r²SCAN+rVV10 run on C10H10F6N2PPd (space group P-1) finished: EFG tensor eigenvalue V_zz for P = 0.73 ×10²¹ V/m², P quadrupolar asymmetry parameter η_Q = 0.52
DFT-PBEsol run on GaPOTeSe2 (space group P1) finished: electron effective mass m* = 0.63 mₑ